DFT results

NiOsO₄ in P2/c, no. 13 | r2SCAN meta-GGA | maximum atomic magnetic moment μ_max 1.45 μ_B | saturation magnetization 0.00 T | absolute spin polarisation at the Fermi level 100 %
Gd₂Ni₃B₃C₂ in P4/nmm, no. 129 | r2SCAN meta-GGA | G 83 GPa | modulus of elasticity in tension 215 GPa
FeVF8 in P21 | r2SCAN+rVV10 | maximum atomic magnetic moment μ_max 3.98 μ_B | saturation magnetization 0.00 T | energy advantage of parallel spin alignment over the best alternative arrangement -123 meV per magnetic atom
Zr₆IrBi₂ in P6̄2m, no. 189 | DFT (PBEsol) | ω_log 12.3 meV | λ_L (clean limit) 72 nm | intrinsic coherence length ξ_0 642 nm | λ⟨ω²⟩ 100 meV²
NiGeTe in P2₁/c, no. 14 | DFT (PBEsol) | volume per atom 18.6 Å³ per atom
Na₃Li(SO₄)₂ in P4̄, no. 81 | HSE06 hybrid DFT | net magnetization 0.00 μ_B/atom
BaNi2Ge in P63/mmc, temperature: 300 | PET-OMAD, anharmonic (SCPH), on a structure that the potential relaxed and DFT didn't | MLIP-based SCPH lowest static phonon frequency of the superlattice at 300 K 20 cm^-1 | lowest static phonon frequency among unit-cell-doubling modes at 300 K from SCPH using a machine-learning interatomic potential 20 cm^-1 | anharmonicity measure σ including zero-point motion at 300 K from SCPH with a machine-learned potential 0.24 | vibrational free energy F_vib at T = 300 K (SCPH, ML potential) -39.8 meV/atom | lowest temperature of dynamical stability from SCPH with an MLIP 0.0 K
Ba₄Nb₇O₁₅ in P4/mmm, no. 123 | r2SCAN meta-GGA | volume per atom 13.6 Å³ per atom
BaZnTl in P6₃/mmc, no. 194 | r2SCAN meta-GGA | E_form -0.36 eV atom⁻¹
CsAgPb₃ in I4mm, no. 107 | r2SCAN with spin-orbit coupling | mean spin-splitting energy ⟨ΔE⟩ at E_F (r²SCAN) 239 meV
Ba2ThMn2As4 in R-3m | r2SCAN meta-GGA | density 5.99 g cm⁻³ | energy above the lowest-energy combination of other phases 46 meV/atom | crystal binding energy relative to isolated atoms 4.32 eV atom⁻¹
GaRhCl₆ in Pnn2, no. 34, treated as non-magnetic | r2SCAN meta-GGA | E_form -1.04 eV atom⁻¹